First-principles data

Calculations on Hf₂WCN₂ (P3m1, No. 156) with GGA-PBEsol yield a lowest optical phonon at the zone centre (negative if imaginary) of 90.61 cm⁻¹, a resistivity from phonons at 300 K (in the basal plane) of 34.80 μΩ cm, a resistivity from phonons at 300 K (along c) of 159.9 μΩ cm, an electron-phonon coupling constant λ of 0.644 and an electrons' mean free path at 300 K of 2.729 nm.
With GGA-PBEsol, we obtain for Li2O (Fm-3m) (at 6 GPa) a lowest optical phonon at the zone centre (negative if imaginary) of 504.9 cm⁻¹, a mean lattice thermal conductivity at 300 K of 33.24 W/(m K) and a mean lattice thermal conductivity at 300 K with a single isotope of each element of 34.87 W/(m K).
With GGA-PBE, we obtain for paraelectric hexagonal YGaO₃ a lowest optical phonon at the zone centre (negative if imaginary) of 91.15 cm⁻¹, a mean electronic relative permittivity of 4.230, a long-wavelength refractive index (mean over directions) of 2.057 and a birefringence (extraordinary less ordinary index) of -0.006.
With MACE-MPA-0 (machine-learned potential), we obtain for NaInS2 (R-3m) a lowest optical phonon at the zone centre (negative if imaginary) of 124.2 cm⁻¹.
With PET-MAD-S 1.6 (machine-learned potential), we obtain for AlB2-type YB2 (P6/mmm) (-0.75% biaxial strain in the (10-10) plane) a lowest optical phonon at the zone centre (negative if imaginary) of 328.9 cm⁻¹.
With MACE-MPA-0 (machine-learned potential), we obtain for TiPdSi (P4/nmm) a lowest optical phonon at the zone centre (negative if imaginary) of 113.5 cm⁻¹.
Calculations on TaTiC (P3m1, No. 156) with r²SCAN yield a lowest optical phonon at the zone centre (negative if imaginary) of 162.2 cm⁻¹.
With GGA-PBEsol, we obtain for ZB InP (-1% uniaxial strain along [111]) a lowest optical phonon at the zone centre (negative if imaginary) of 297.4 cm⁻¹, a mean lattice thermal conductivity at 300 K of 61.84 W/(m K), a lattice thermal conductivity across the c axis at 300 K of 62.48 W/(m K), a lattice thermal conductivity along the c axis at 300 K of 60.56 W/(m K) and a mean lattice thermal conductivity at 300 K with a single isotope of each element of 62.48 W/(m K). Experiment gives unstrained InP (F-43m) a thermal conductivity of 66 W/(m K) (single crystal). Experiment gives unstrained InP (cubic, F-43m) a thermal conductivity of 68 W/(m K) (300 K). Experiment gives unstrained InP (zincblende, F-43m) a thermal conductivity of 68 W/(m K) (298 K).
With r²SCAN, we obtain for L12 ScGa3 (Pm-3m) (-1.5% biaxial strain in the (111) plane) a lowest optical phonon at the zone centre (negative if imaginary) of 126.4 cm⁻¹.
With GGA-PBEsol, we obtain for GaAl₂N₃ (I4̄m2, No. 119) a lowest optical phonon at the zone centre (negative if imaginary) of 210.6 cm⁻¹, a mean lattice thermal conductivity at 300 K of 118.5 W/(m K), a lattice thermal conductivity across the c axis at 300 K of 142.0 W/(m K) and a mean lattice thermal conductivity at 300 K with a single isotope of each element of 123.9 W/(m K).
With DFT-LDA, we obtain for fluorite-type SrCl₂ (+1% biaxial strain in the (001) plane) a lowest optical phonon at the zone centre (negative if imaginary) of 154.9 cm⁻¹.
Calculations on antiperovskite MgCNi₃ (+1% biaxial strain in the (001) plane) with GGA-PBEsol yield a lowest optical phonon at the zone centre (negative if imaginary) of 130.6 cm⁻¹.
Calculations on TiAgAl₂ (P4/mmm, No. 123) with PET-MAD-S 1.6 (machine-learned potential) yield a lowest optical phonon at the zone centre (negative if imaginary) of 105.1 cm⁻¹.
Calculations on beta-Sn (I4₁/amd, No. 141) (-1.6% biaxial strain in the (001) plane) with PET-OMAD-S (machine-learned potential) yield a lowest optical phonon at the zone centre (negative if imaginary) of 45.12 cm⁻¹.
Calculations on D022 TiAl₃ (+1.6% uniaxial strain along [001], other dimensions held) with PET-MAD-S 1.6 (machine-learned potential) yield a lowest optical phonon at the zone centre (negative if imaginary) of 196.3 cm⁻¹.
With GGA-PBEsol, we obtain for Mg₂SiO₄ (Fd3̄m, No. 227) a lowest optical phonon at the zone centre (negative if imaginary) of 201.9 cm⁻¹, a mean lattice thermal conductivity at 300 K of 31.34 W/(m K) and a mean lattice thermal conductivity at 300 K with a single isotope of each element of 32.27 W/(m K). Experiment gives Mg2SiO4 (forsterite, Pnma) a thermal conductivity of 3 W/(m K) (ceramic, approximate typical value).